| Crystal | Space group | Functional | Result |
|---|---|---|---|
| A15 V3Ir | Pm-3n | GGA-PBE | volume of the conventional unit cell 109.4 Å³; number of formula units Z 2 |
| CrMn3Ni2 | Amm2 | GGA-PBEsol | volume of the conventional unit cell 125.1 Å³; number of atoms in the cell 12 |
| KBaNb2O6 | Fm-3m | r²SCAN | volume of the conventional unit cell 530.8 Å³; number of formula units Z 4 |
| La₅Si₃O | P6₃/mcm | r²SCAN | volume of the conventional unit cell (Z = 2) 465.7 Å³ |